DFT results

At the phonons alone in r2SCAN, at 300 K level, Ti₆ON₂ (space group P3̄1m, No. 162) shows a conduction-electron mean free path at 300 K calculated with r2SCAN plus any correction for spin-orbit interaction of 3.9 nm and a phonon-limited electrical resistivity at 300 K (r2SCAN, including any spin-orbit correction) of 50.19 μΩ·cm. According to r2SCAN+rVV10 with HSE06 band edges, WSe₂(0001) (P6₃/mmc) with a Tl₂BeF₄(100) (Pnma) overlayer has a VBM of the film relative to the substrate of -1.96 eV and a CBM of the film relative to the substrate of 1.69 eV. According to r2SCAN on a learned potential's paths, O vacancy migration in ZnIn₂SnO₆ (space group R3, No. 146) (ion charge: -2, path: the easiest) has an Em of 1.05 eV. At the r2SCAN+rVV10 with HSE06 band edges level, vanadium substituting for Ge in ordered GeSe₀.₅S₀.₅ (space group Pmc2₁, No. 26) (2b (0.5, 0.36, 0.25)) (remark: further charges may be stable) shows an E_ZPL (hole capture, initial charge -2) of 1.22 eV, a lattice relaxation energy for hole capture by the -2 charge state of 0.28 eV, an average vibrational quantum for hole capture by a center of charge -2 of 17 meV, a lower bound on the HR factor for hole capture at charge -2 of 16.0, a classical activation barrier to radiationless hole capture at a centre of charge -2 of 0.80 eV and a free-to-bound emission peak (radiative hole capture, initial q = -2) of 0.94 eV. According to r2SCAN+rVV10, 1T-silicon ditelluride (at 300 kelvin) has a median mean free path Λ of thermal energy carriers of 29 nm, a median group velocity vg of the heat carriers of 2.0 km/s and a median τph (heat carriers) of 13 ps. At the HSE level, lutetium stannate (space group Fd3̄m, No. 227) shows a computed direct band gap of 4.42 eV and a computed fundamental gap including spin–orbit effects of 4.40 eV. At the r²SCAN level, Sr4PbO6 (space group R-3c) shows a m*_DOS (electrons) of 0.42 m0, a conduction band effective density of states Nc at 300 K of 6.7e+18 per cm³, an energy separation to the next conduction band of 0.93 eV, a mh* of 5.3 m0, a m*_DOS,h of 18 m0 and a valence band effective density of states Nv at 300 K of 1.9e+21 per cm³. At the r²SCAN level, Sc3Pd4Al2 (space group P-3m1) shows a nearest-neighbour Pd–Al distance of 2.68 angstrom and a nearest-neighbour Sc–Pd distance of 2.70 angstrom. According to r2SCAN+rVV10, ScInSnBr6 (space group P312) has an energy above the convex hull of 44 meV atom⁻¹, a cohesive energy of 3.41 eV atom⁻¹, a crystal density of 4.07 g/cm3 and a ΔEf with SOC of -1.264 eV atom⁻¹. According to r2SCAN with spin–orbit coupling, n-type carriers in ZnGaAsS (space group R3m, No. 160) has a peak τ-scaled power factor σS²/τ at 300 K under the constraint abs(S) ≥ 100 μV K⁻¹ of 1.4 ×10¹⁰ W/(m K² s) and a peak τ-scaled power factor σS²/τ at 600 K under the constraint abs(S) ≥ 100 μV K⁻¹ of 4.0 ×10¹⁰ W/(m K² s). According to r²SCAN, Cu₂P₃O₁₀ (space group P2₁/m, No. 11) has a compression modulus of 95 GPa. According to r2SCAN+rVV10, a-(Al₂O₃)₀.₆₇(Y₂O₃)₀.₃₃ (remark: a learned potential made the glass) has a volumetric mass density of 3.92 g/cm3. According to HSE, a (112̄0) slab of KCdBiCl₆ (space group P312, No. 149) (13.8 Å thick) has a surface IP of 7.91 eV. According to r²SCAN, Pd₃Al₂ (space group I4/mmm, No. 139) has a mean Bader atomic volume of palladium of 19.8 Å³ and a mean Bader atomic volume of aluminum of 6.0 Å³. At the r2SCAN+rVV10 level, La3Cu3Bi4 (space group I-43d) (at 300 K) shows a phonon thermal conductivity (κph) of 2.5 W/m-K, a kL (no isotope scattering) of 2.7 W/m-K, a κph with boundary scattering for 100 nm grains of 1.9 W/m-K, a lattice thermal diffusivity of 1.6 mm²/s, an isochoric volumetric heat capacity of 1.61 MJ/(m³ K) and an anharmonic linewidth/frequency (heat-capacity-weighted, %) of 0.98. According to PET-OMat-S (machine-learned potential), HfTa3Nb2Au2 (space group I4mm) has a Voigt–Reuss–Hill shear modulus of 45.52 GPa, an aggregate Young's modulus Y (VRH) of 124.8 GPa, an ω_max(Γ) of the simulation cell of 213.8 1/cm, a mixing enthalpy with respect to P4/mmm Ta₂NbAu and P4/mmm Hf₂NbAu of -3.523 meV atom⁻¹, a Poisson's ratio νH in the Hill approximation of 0.371 and a speed of sound (longitudinal, polycrystalline) of 3.902 km/s.